r2SCAN predicts that TaMo₅HTe₈ (101) (P-1) has a surface formation energy of 0.4 J m⁻².

WC gives SrAu₂Al₂ (100) (P4/nmm) (6.7 Å thin film) (remark: doubtful: it includes the strain energy of another functional's geometry) a surface formation energy of 1.1 J m⁻².

r2SCAN+rVV10 gives TlPb₄Se₅ (112) (I4/mmm) a surface formation energy of 0.4 J m⁻².

r2SCAN+D3(BJ) predicts that Cs₂NaVO₄ (010) (P2₁/m) (9.2 Å thin film) (remark: doubtful: it includes the strain energy of another functional's geometry) has a surface formation energy of 0.5 J m⁻².

r2SCAN gives ScMgIn (21-30) (P6₃/mmc) a surface formation energy of 1.1 J m⁻².

r2SCAN+rVV10 predicts that Na₂SnGeI₃Br₃ (102) (P2₁/m) has a surface formation energy of 0.2 J m⁻².

r2SCAN gives Li₂Ag₄P₆O₁₈·2H₂O (100) (P-1) (outermost layer AgO₂, subsurface H) a surface formation energy of 0.3 J m⁻².

r2SCAN predicts that WMoO₆ (110) (Amm2) (remark: perhaps lowered by a distortion) has a surface formation energy of 0.6 J m⁻².

r2SCAN+rVV10 predicts that the (112) surface of NbSe2Cl2 (P-1) has a surface formation energy of 0.2 J m⁻².

PBEsol predicts that the (11-20) surface of Co2Al5 (R-3m) (5.5 Å film) has a surface formation energy of 1.6 J m⁻².

r2SCAN gives CoRu₃ (10-10) (P-6m2) a surface formation energy of 2.7 J m⁻².

r2SCAN gives TmScIn (10-12) (P6₃/mmc) a surface formation energy of 1.2 J m⁻².